Simulation summary

VPO4·H2O [C2/c] was studied in r2SCAN+U, where its absolute value of the nuclear quadrupole coupling constant of hydrogen equals 0.175 MHz, its max. NQR freq. (H) equals 0.134 MHz, its electric field gradient (EFG) V_zz at phosphorus nuclei equals -1.02 ×10²¹ V/m² and its EFG asymmetry parameter η at the P site equals 0.84.
Within r2SCAN meta-GGA, B4H16LiMgRb [Aea2] is found to have an absolute value of the nuclear quadrupole coupling constant of lithium of 0.060 MHz, a max. NQR freq. (Li) of 0.032 MHz, an electric field gradient (EFG) V_zz at magnesium nuclei of 0.71 ×10²¹ V/m², an EFG asymmetry parameter η at the Mg site of 0.74, an absolute value of the nuclear quadrupole coupling constant of magnesium of 3.42 MHz and a max. NQR freq. (Mg) of 0.945 MHz.
Within r2SCAN meta-GGA, SrCuSi2 (strontium copper silicide) [P2_1/m] is found to have an absolute value of the nuclear quadrupole coupling constant of copper of 10.5 MHz and a max. NQR freq. (Cu) of 5.48 MHz.
SrCaPd [P21/c] was studied in r2SCAN meta-GGA, where its absolute value of the nuclear quadrupole coupling constant of calcium equals 2.50 MHz, its max. NQR freq. (Ca) equals 0.527 MHz, its electric field gradient (EFG) V_zz at palladium nuclei equals 6.76 ×10²¹ V/m², its EFG asymmetry parameter η at the Pd site equals 0.63, its absolute value of the nuclear quadrupole coupling constant of palladium equals 108 MHz and its max. NQR freq. (Pd) equals 30.4 MHz.
Within r2SCAN+rVV10, BaISb [Cmcm] is found to have an absolute value of the nuclear quadrupole coupling constant of antimony of 707 MHz, a max. NQR freq. (Sb) of 212 MHz, an electric field gradient (EFG) V_zz at iodine nuclei of -6.69 ×10²¹ V/m², an EFG asymmetry parameter η at the I site of 0.17, an absolute value of the nuclear quadrupole coupling constant of iodine of 111 MHz and a max. NQR freq. (I) of 33.2 MHz.